We ran HSE06 on Hf-site B in glassy HfO (atomic ratio Hf:O = 33.3:66.7) (remark: this method failed its lab check; a learned potential made the glass; the carrier often lies away from the defect) and found that its σ[ε(0/-1)] over sites, level referenced to the VBM is 0.21 eV.
When Si-site Se in glassy Si$_{3}$N$_{4}$ is calculated with HSE06 (remark: this method failed its lab check in oxides; a learned potential made the glass), the σ[ε(+1/0)] over sites, level referenced to the VBM is 0.27 eV and the σ[ε(0/-1)] over sites, level referenced to the VBM is 0.56 eV.